Computed values

compound  space group  case  method  remark  result  observed
Ca<sub>2</sub>Pd<sub>3</sub>AgAs<sub>4</sub>  P-4m2  -  r2SCAN  -  energy above the convex hull 59 meV/atom; cohesive energy 3.78 eV/atom; DOS at E<sub>F</sub> 0.27 per eV per atom; bare linear specific-heat coefficient γ<sub>b</sub> 6.4 mJ/(mol K²); volumetric mass density 6.84 g/cc  -
ScHfIn<sub>2</sub>  P4/mmm  -  r2SCAN  -  energy above the convex hull 1 meV/atom; cohesive energy 4.20 eV/atom; DOS at E<sub>F</sub> 0.52 per eV per atom; bare linear specific-heat coefficient γ<sub>b</sub> 4.92 mJ/(mol K²); volumetric mass density 8.65 g/cc; formation energy with SOC -0.409 eV/atom  -
Mn<sub>6</sub>CoNi  P-6m2  superlattice period 1 + 1  PBEsol+DMFT  -  γ<sub>el</sub> 40.648 mJ/(mol K²)  -
amorphous Ta<sub>0.31</sub>Ti<sub>0.27</sub>Zr<sub>0.27</sub>Y<sub>0.15</sub>O<sub>x</sub>  -  -  r2SCAN+rVV10  a learned potential made the glass  vibrational contribution to the entropy at room temperature 2.30 k_B per atom; ZPVE 70.5 meV/atom  -
VCrPd<sub>6</sub>  P4/mmm  -  r2SCAN  -  energy above the convex hull 0.0 meV/atom; cohesive energy 4.33 eV/atom; DOS at E<sub>F</sub> 1.01 per eV per atom; bare linear specific-heat coefficient γ<sub>b</sub> 19.04 mJ/(mol K²); volumetric mass density 10.49 g/cc  -
vanadium metal (V)  Fd-3m  -  r2SCAN  -  energy above the convex hull 107 meV/atom; cohesive energy 4.56 eV/atom; DOS at E<sub>F</sub> 1.53 per eV per atom; bare linear specific-heat coefficient γ<sub>b</sub> 3.62 mJ/(mol K²); volumetric mass density 6.15 g/cc  V (Im-3m): Sommerfeld coefficient 9.26 mJ/(mol K²) (low-temperature calorimetry); V (bcc, Im-3m): cohesive energy 123 kcal/mol, or 5.33 eV per atom (heat of sublimation), density 6.11 g/cm³
L12 Ni<sub>3</sub>Pd  -  -  PBEsol+DMFT  -  γ<sub>el</sub> 107.28 mJ/(mol K²)  -
Mg3Zr2Ti2  Cmmm  -  r2SCAN  -  energy above the convex hull 108 meV/atom; cohesive energy 3.60 eV/atom; DOS at E<sub>F</sub> 0.51 per eV per atom; bare linear specific-heat coefficient γ<sub>b</sub> 8.47 mJ/(mol K²); volumetric mass density 3.89 g/cc  -
HfZr<sub>2</sub>TiPt<sub>4</sub>  Pm  -  a learned potential, harmonic, on a structure that the potential relaxed and DFT didn't  -  upper-to-lower edge frequency ratio of the lowest phonon band gap (machine-learning potential, 1 if no gap) 1; zero-point vibrational energy (ZPVE) from a machine-learning interatomic potential 25.7 meV/atom; vibrational entropy at 298 K from a machine-learning potential 303.2 J/(mol K)  -
La<sub>3</sub>ZrPd<sub>12</sub>  P4/mmm  -  r2SCAN  -  energy above the convex hull 5 meV/atom; cohesive energy 4.99 eV/atom; DOS at E<sub>F</sub> 0.21 per eV per atom; bare linear specific-heat coefficient γ<sub>b</sub> 8.0 mJ/(mol K²); volumetric mass density 10.37 g/cc  -
zincblende magnesium selenide (MgSe)  -  -  PBEsol  -  directionally averaged linear coefficient of thermal expansion (CTE) at room temperature 4.571 ×10⁻⁶ K⁻¹; average Grüneisen parameter at room temperature 0.453; heat capacity at room temperature under constant pressure 46.06 J/(mol K); entropy at 298.15 K 66.36 J/(mol K)  MgSe (phase not stated): standard entropy 62.8 J/(mol K) (298 K); MgSe (rock salt, Fm-3m): heat capacity 47.98 J/(mol K) (298 K)
FeCoAl<sub>2</sub>  Pmma  -  r2SCAN  -  energy above the convex hull 41 meV/atom; cohesive energy 4.49 eV/atom; DOS at E<sub>F</sub> 0.47 per eV per atom; bare linear specific-heat coefficient γ<sub>b</sub> 4.44 mJ/(mol K²); volumetric mass density 5.94 g/cc  -